DFT results

When MnP-type nickel monogermanide is calculated with r2SCAN, the unit-cell volume is 106.3 Å³ and the number of formula units Z is 4.
When In3Al2N5 (space group I-4m2) is calculated with MACE-MPA-0+D3(BJ) (machine-learned potential), the unit-cell volume is 266.7 Å³, the number of formula units Z is 2 and the volume per atom is 13.33 Å³.
When Ca3BAsO3 (space group P6_3/mmc) is calculated with PBE, the unit-cell volume is 275.9 Å³, the number of atoms in the cell is 16 and the volume per atom is 17.24 Å³.
We ran r2SCAN+U on MgMn2MoO6 (space group R3) and found that its unit-cell volume (hexagonal axes, 30 atoms) is 330.3 Å³ and its volume per atom is 11.01 Å³.
We ran r2SCAN on La3ZnN (space group P4/mmm) and found that its unit-cell volume (Z = 1) is 122.4 Å³.
We ran r2SCAN on AgSnBi (space group F-43m) and found that its unit-cell volume (12 atoms) is 330.2 Å³.
We ran HSE06 on Ga4Sb2O9 (space group Pbam) and found that its unit-cell volume (Z = 2) is 385.8 Å³.
When VNb3C2N2 (space group P3m1) is calculated with SevenNet-l3i5 (machine-learned potential), the unit-cell volume (Z = 1) is 86.21 Å³.